Calculated properties

formula; symmetry; system; theory; remark; result
Ti2Sn3; Cmce, orthorhombic; -; r²SCAN; -; "RMS Fermi velocity vF,rms 3.10 10⁵ m/s; ωp (E ∥ a) 2.14 eV; ωp (E ∥ b) 1.70 eV; plasma frequency along the c axis 2.67 eV"
CuAsO3; R-3; electrons; HSE06 + SOC; -; "Seebeck coefficient at 300 K and a carrier concentration of 1e+18 cm⁻³ -322 uV/K; Seebeck coefficient at 300 K and a carrier concentration of 1e+19 cm⁻³ -141 uV/K; Seebeck coefficient at 300 K and a carrier concentration of 1e+20 cm⁻³ -36 uV/K"
TlCu6O8I; Fm-3m, cubic; -; r²SCAN; -; "mean net atomic charge of Tl from Bader analysis 1.68 e; mean net atomic charge of Cu from Bader analysis 1.18 e; mean net atomic charge of I from Bader analysis -0.56 e; mean net atomic charge of O from Bader analysis -1.03 e"
Sc3RhIn2Al3; P-62m; -; r²SCAN; -; "reflectivity for light of wavelength 450 nm 45 %; reflectivity for light of wavelength 550 nm 49 %; reflectivity for light of wavelength 633 nm 54 %; reflectivity for light of wavelength 650 nm 54 %"
Mo3InC2; P6_3/mmc, hexagonal; -; r²SCAN; -; average DOS within approximately ±0.4 eV of the Fermi level 0.668 states/eV per atom
AcPtI; P-3m1; -; r2SCAN + SOC; -; Eg (r2SCAN+SOC) 0.91 eV
HfZr5N3; Cmmm, orthorhombic; -; r²SCAN; -; formation energy -1.4 eV atom⁻¹
Mg3Sr3As4P2; P-62m, hexagonal; -; HISS; -; mean atomic volume 25 A^3/atom
2H-AgAlO2(10-10)/rhombohedral RbDyS2(10-14); -; -; r2SCAN+rVV10 with HSE06 band edges; 4f levels left out; "VBO (film − the substrate) -0.65 eV; CBO (film − the substrate) -0.91 eV"
Cu2Mn(AsO4)2; P-1, triclinic; -; r2SCAN+U; -; "hole eff. mass (8° from a) 1.4 m0; hole effective mass mh* at 17° from the b* axis 12 m0"
D88 Zr5Si3; -; Bi as a dilute alloying solute; r²SCAN; "it replaces Si; with a chemical potential of -1.84 eV for the replaced atom"; solution enthalpy referenced to the pure solute element -0.37 eV
Mg2ZnCu2O5; Imm2, orthorhombic; at the lattice parameters of Mg2ZnCd2O5; r²SCAN; -; net magnetic moment μ 0.2 μB per atom
YFeF6; Fm-3m, cubic; -; r2SCAN+U; -; CBM effective mass 28.00 m0
Sm(HSeO3)(SeO3)·2H2O; P2_12_12_1, orthorhombic; -; r2SCAN+rVV10; -; "O 2p orbital occupancy per atom 4.9; DOS-weighted average of E − E_VBM over occupied O 2p states -2.76 eV"
Ti2AuZn; I4/mmm, tetragonal; at the lattice parameters of Ti2PdZn; r²SCAN; -; "bulk resistivity × MFP, basal plane 5.665 10⁻¹⁶ Ω m²; ρλ along the c-axis 12.58 10⁻¹⁶ Ω m²"
K2NiBr5; I4mm, tetragonal; sulfur replacing bromine (S_Br) (5-fold site), 1 out of 20; r²SCAN; -; "total spin magnetic moment of the cell 3 Bohr magnetons; largest atomic spin magnetic moment 0.925 Bohr magnetons"
Heusler Co2MnSb; Fm-3m, cubic; -; r²SCAN; -; formation energy -0.2 eV atom⁻¹
Ca2Pd(PO4)2; C2/m, monoclinic; -; r²SCAN; elastically unstable; crystallographic density Dx 3.66 g cm⁻³
Tc(SeO3)2; P2_1/c, monoclinic; -; r²SCAN; -; "hole effective mass at 18 degrees from the direction perpendicular to the bc plane 1.9 m0; b-axis hole effective mass 3.6 m0; hole effective mass at 18 degrees from the crystallographic c direction 13 m0"
ordered Hg0.5Zn0.5S0.5Se0.5; R3m, rhombohedral; -; GGA-PBEsol; -; formation energy -0.4 eV atom⁻¹
ordered ZnSe0.75S0.25; R3m, rhombohedral; selenium vacancy (V_Se), Wyck. 3a, frac. coords. 0 0 0.81; r2SCAN with HSE06 band edges; further charges may be stable; "zero-phonon transition energy for electron capture by the q = +1 defect 1.67 eV; average phonon energy ⟨ħω⟩ for electron trapping at a defect of charge +1 12 meV; classical electron capture barrier for charge state +1 0.03 eV"
RbVBr3; P63cm; at 300 K; r2SCAN+U+rVV10; -; "frequency ω at which the normalized cumulative κL reaches 50% 76 1/cm; frequency ω at which the normalized cumulative κL reaches 90% 228 1/cm"
CsSrTaSe4; P2_1/m, monoclinic; -; r2SCAN+rVV10; -; "E_hull 13 meV per atom; cohesive energy Ec 4.63 eV atom⁻¹; crystallographic density Dx 5.00 g cm⁻³; formation energy with SOC -1.510 eV atom⁻¹"
Sr2ZrMoO6; P2_1/c, monoclinic; -; r2SCAN+U shifted to the HSE06 gap; -; "refractive index in the long-wavelength limit 2.23; ε_inf 4.97; n(589 nm) 2.05; birefringence in the long-wavelength limit 0.078; birefringence at a wavelength of 589 nm 0.454; photon energy at which the direct absorption coefficient reaches 1 μm⁻¹ 1.77 eV"